Calculated properties

Task: estimate the r²SCAN+DMFT at 600 K with a fixed double counting result for B6 Mn22 Sn1 (space group Fm-3m) (double counting: fixed, bands: r2scan, kelvin: 600).
Answer: magnetic-ion PDOS normalized to the total DOS at the poorer DMFT gap edge (0 when the gap is absent or determined by a wide band) 0.00 %

Task: estimate the r²SCAN + SOC result for electrons in Cd1 Ga1 Nd1 (space group P-62m) (remark: The undoped crystal's own electrons and holes change the coefficient by 10 μV/K or more up to 10²¹ per cm³ at 300 K, up to 10²¹ at 600 K and up to 10²¹ at 900 K, and the second set's often at heavier doping and lower temperature too. Those values hang on the overlap, and on giving electrons and holes the same relaxation time. r2SCAN can close a real gap. In the DFT code and without spin-orbit coupling, HSE06 gives these bands no gap).
Answer: S at carrier concentration 1e+18 cm⁻³ and T = 600 K -28 μV/K, S at carrier concentration 1e+19 cm⁻³ and T = 600 K -29 μV/K, S at carrier concentration 1e+20 cm⁻³ and T = 600 K -31 μV/K and S at carrier concentration 1e+21 cm⁻³ and T = 600 K -38 μV/K

Q: What does r2SCAN give for Ag3 In1 Sr1 (space group Cm)?
A: The perceptual lightness L* is 87, the a* is 1, the b* coordinate in CIELAB colour space is 5 and the chroma C* is 5.

Q: What does r²SCAN+rVV10 give for C26H22N6 (space group P-1)?
A: The me* is 10.00 m0.

Q: What does PBEsol+DMFT give for stannite CuMn2InSe4 (-2.25% equibiaxial strain in (001), other strain components zero)?
A: The largest long-lived d-shell local moment in the paramagnetic state is 4.786 Bohr magnetons and the maximum instantaneous local moment of a d shell is 4.809 Bohr magnetons.

Q: What does PBEsol give for Li3 Zn1 (space group P6_3/mmc)?
A: The volume is 16.2 Å^3/atom.

Q: What does r²SCAN+rVV10 give for hexagonal BeO(11-20) covered by hexagonal MnBi(10-11) (remark: this method failed a lab check: work of separation)?
A: The W_sep is 0.71 J m⁻².

Task: estimate the r2SCAN result for Sr6Ge2N (space group P21/c).
Answer: magnitude of CQ(N) 0.403 MHz and highest N NQR frequency 0.373 MHz

Task: estimate the r²SCANh result for In2 Ni4 O12 Rh1 Ru1 (space group R3).
Answer: maximum local magnetic moment 1.59 Bohr magnetons and magnetization 0.17 T

Task: estimate the LDA result for Ag2 Pb1 Se1 Te2 (space group Cmc2_1).
Answer: DOS within ~0.4 eV of EF 0.566 states/eV per atom

Task: estimate the r2SCAN result for RbBeScO3 (space group P21/m).
Answer: me* 0.77 m0

Q: What does r²SCAN + SOC give for Ca1 Cu1 S3 Y1 (space group Cmcm)?
A: The intrinsic a-axis thermopower at 900 K is -471 μV/K and the thermopower S (undoped, b direction, 900 K) is -412 μV/K.

Task: estimate the r2SCAN result for the Ru_Mo defect in A15 Mo3Al (sublattice concentration 1/24).
Answer: DOS within ~0.4 eV of EF 0.466 states/eV per atom

Q: What does r2SCAN give for Ni3Ge4 (space group C2/m)?
A: The formation energy is -0.19 eV/atom.

Task: estimate the Boltzmann equation in r²SCAN+U result for Mg4 Ni1 O5 (space group R-3m) (temperature: 300).
Answer: average phonon linewidth-to-frequency ratio at 300 K from the Boltzmann transport equation with r2SCAN+U 0.86 % and relative contribution of phonon coherences to the lattice thermal conductivity at 300 K (BTE, r2SCAN+U) 2.54 %

Q: What does r2SCAN give for ThMnB4 (space group Pbam)?
A: The shear modulus μ is 164 GPa and the Young's modulus is 375 GPa.